First-principles data

Calculations on monoclinic MnCdSSe (Cm) with SevenNet-l3i5 (machine-learned potential) (remark: doubtful) yield a volume of the conventional unit cell (Z = 2) of 208.5 Å³.
With r2SCAN, we obtain for FeNiIn (F-43m) a volume of the conventional unit cell (Z = 4) of 196.1 Å³.
With r2SCAN+D3(BJ), we obtain for trigonal SnTaHfS6 (P3m1) a volume of the conventional unit cell (9 atoms) of 193.1 Å³.
With r2SCAN, we obtain for rhombohedral NbMo3C2N2 (R-3m) a volume of the conventional unit cell (hexagonal axes, 24 atoms) of 252.5 Å³.
Calculations on tetragonal TaCaGe (P4/nmm) with PET-OMat-S (machine-learned potential) yield a volume of the conventional unit cell of 134.1 Å³ and a number of atoms in the cell of 6.
Calculations on orthorhombic HfCdCu2Se4 (Ama2) with r2SCAN yield a volume of the conventional unit cell of 789.3 Å³ and a number of atoms in the cell of 32.
With PBEsol, we obtain for orthorhombic BaTeBr (Immm) a volume of the conventional unit cell (Z = 4) of 452.4 Å³.
Calculations on MnScTi4Se12 (P-31m) with r2SCAN+rVV10 yield a volume of the conventional unit cell (Z = 1) of 396.7 Å³.
Calculations on cubic borane (BH3) (Pm-3m) with PBEsol yield a volume of the conventional unit cell (Z = 1) of 21.93 Å³.
With PBEsol, we obtain for MoTi2NbN4 (P2/m) a volume of the conventional unit cell (Z = 1) of 77.81 Å³ and a volume per atom of 9.727 Å³.
With HISS, we obtain for tetragonal CGe2Si5 (I-42m) a volume of the conventional unit cell (16 atoms) of 278.1 Å³.
Calculations on Ti15Sn8GeO48 (C2) with r2SCANh yield a volume of the conventional unit cell (144 atoms) of 1528 Å³ and a volume per atom of 10.61 Å³.
Calculations on PtZn4 (I4/m) with r2SCAN yield a volume of the conventional unit cell of 139.7 Å³, a number of formula units Z of 2 and a volume per atom of 13.97 Å³.
With PBEsol, we obtain for orthorhombic Al2CuNi3 (Cmmm) a volume of the conventional unit cell of 137.0 Å³, a number of formula units Z of 2 and a volume per atom of 11.41 Å³.
With PBEsol, we obtain for orthorhombic In2PBr (Pmn2_1) a volume of the conventional unit cell of 212.2 Å³ and a number of atoms in the cell of 8.
With r2SCAN, we obtain for tetragonal MnAg2SrS4 (I-42m) a volume of the conventional unit cell of 347.5 Å³, a number of formula units Z of 2 and a volume per atom of 21.72 Å³.